Simulation summary

Within HSEsol, CsSrBi (space group #129) (at 3 GPa) is found to have a strong-absorption onset (α = 10 μm⁻¹) of 2.247 eV, a reflectivity R(λ = 589 nm) of 29.87 %, an optical constant n at 589 nm of 3.385, a k (589 nm) of 0.281, an optical constant n at 193 nm of 1.152 and a k (193 nm) of 1.220.
LiNbO3-type zinc metagermanate (space group #161) was studied in mTASK, where its strong-absorption onset (α = 10 μm⁻¹) equals 5.016 eV, its reflectivity R(λ = 589 nm) equals 9.707 %, its optical constant n at 589 nm equals 1.905, its k (589 nm) equals 0.000, its optical constant n at 193 nm equals 2.103 and its k (193 nm) equals 0.271.